First-principles data

We ran r²SCAN on Mn$_4$N$_3$ [#12] and found that its calculated density is 6.06 g/cm^3, its signed distance to the hull of all other phases (positive above) is 5 meV per atom, its cohesion energy is 4.48 eV atom⁻¹ and its electronic DOS g(E$_F$) is 0.30 per eV per atom.